Simulation summary

Calculations on PtLaSbO6 in No. 162 with BEEF-vdW yield a unit cell volume (Z = 2) of 263.4 Å³.
Calculations on Li13Sn5 in P-3m1 with r2SCAN+D3(BJ)-ATM yield a unit-cell volume (Z = 1) of 314.3 Å³.
Calculations on Pt6GeSi2 in No. 189 with GGA-PBEsol yield a cell volume V of 132.5 Å³, a number of formula units Z of 1 and a volume per atom of 14.72 Å³.
Calculations on TiSi3O8 in P2/m with rigid-ion Morse (force field) yield a unit-cell volume (12 atoms) of 106.1 Å³.
With EAM (force field), we obtain for B2 FeCo a volume of the conventional unit cell of 22.75 Å³ and a number of formula units Z of 1.
Calculations on Ba2FeNbO6 in P4/mmm with MACE-MPA-0 (machine-learned potential) yield a volume of the unit cell (Z = 1) of 139.8 Å³ and a volume per atom of 13.98 Å³.
Calculations on PtN2O2 in No. 166 with MACE-MPA-0+D3(BJ) (machine-learned potential) yield a conventional cell volume (hexagonal axes, 15 atoms) of 220.1 Å³ and a volume per atom of 14.67 Å³.
With HSE06, we obtain for lead hafnium titanium oxide (Pb2HfTiO6) in No. 107 a volume of the unit cell (20 atoms) of 267.6 Å³.
Calculations on sodium niobium oxide (Na3NbO8) in No. 121 with MACE-MPA-0 (machine-learned potential) yield a cell volume V (Z = 2) of 324.3 Å³ and a volume per atom of 13.51 Å³.
Calculations on the W-Cr compound W4Cr9 in No. 166 with HSEsol yield a unit cell volume (hexagonal axes, Z = 3) of 484.6 Å³.
With r²SCAN, we obtain for ZnCu3S3Cl in No. 160 a cell volume V (hexagonal axes) of 445.0 Å³, a number of formula units Z of 3 and a volume per atom of 18.54 Å³.
With vdW-DF-C09, we obtain for the Ag-In compound AgIn in No. 221 a cell volume V of 40.74 Å³ and a number of atoms in the cell of 2.
Calculations on MnP-type FeAs with rev-vdW-DF2 yield a unit-cell volume (8 atoms) of 106.5 Å³.
Calculations on Ir2CaBP in No. 107 with r²SCAN yield a unit cell volume of 154.6 Å³, a number of atoms in the cell of 10 and a volume per atom of 15.46 Å³.
Calculations on Ag3GeF7 in No. 8 with r²SCAN yield a conventional cell volume of 306.7 Å³, a number of atoms in the cell of 22 and a volume per atom of 13.94 Å³.
With HSE06, we obtain for the Sc-Ti-Pd compound Sc2TiPd3 in No. 65 a unit-cell volume of 208.8 Å³, a number of formula units Z of 2 and a volume per atom of 17.40 Å³.
With r²SCAN, we obtain for the Ru-Cu-Ag compound RuCu2Ag in No. 216 a conventional cell volume (16 atoms) of 222.6 Å³.
Calculations on tantalum tungsten carbide (TaWC2) in No. 166 with GGA-PBE yield a cell volume V (hexagonal axes) of 130.0 Å³ and a number of formula units Z of 3.
With MEAM (force field), we obtain for the Pt-Al compound Pt5Al in No. 123 a cell volume V (6 atoms) of 88.88 Å³.
With r²SCAN, we obtain for YCo3Ge2 in P6/mmm a unit cell volume (Z = 1) of 85.80 Å³.
Calculations on aluminum bismuth phosphide (Al8BiP7) in No. 216 with r²SCAN yield a unit cell volume (64 atoms) of 1393 Å³.
Calculations on CuSr2O2Cl2 in No. 139 with r2SCAN+D3 yield a unit cell volume of 242.5 Å³ and a number of atoms in the cell of 14.
Calculations on K5PS4Cl2 in No. 38 with GGA-PBE yield a cell volume V (24 atoms) of 771.3 Å³.
With GGA-PBE, we obtain for indium copper antimonide (InCu2Sb) in No. 187 a cell volume V (Z = 1) of 77.29 Å³.
Calculations on Cd2CaC3N6 in No. 12 with rev-vdW-DF2 yield a conventional cell volume (24 atoms) of 332.7 Å³.
With r²SCAN, we obtain for BaFe2P2 in I4/mmm a volume of the unit cell (Z = 2) of 192.9 Å³.
With GGA-PBEsol, we obtain for barium zirconium ruthenium oxide (Ba3ZrRu2O9) in No. 194 a volume of the unit cell of 409.1 Å³ and a number of atoms in the cell of 30.
Calculations on cesium silver titanium fluoride (Cs2AgTiF6) in No. 225 with GGA-PBEsol yield a cell volume V (Z = 4) of 690.0 Å³ and a volume per atom of 17.25 Å³.
With GGA-PBE, we obtain for the Lu-Ga compound LuGa3 in No. 221 a unit cell volume of 74.86 Å³ and a number of atoms in the cell of 4.
Calculations on Ag2K2GeS4 in No. 70 with r2SCANh yield a conventional cell volume of 1799 Å³ and a number of formula units Z of 8.
With r²SCAN, we obtain for anatase-type SnO2 in I41/amd a unit cell volume of 163.2 Å³ and a number of formula units Z of 4.
With MACE-MPA-0 (machine-learned potential), we obtain for Cu4S2TeSe in No. 187 a volume of the unit cell of 135.6 Å³ and a number of atoms in the cell of 8.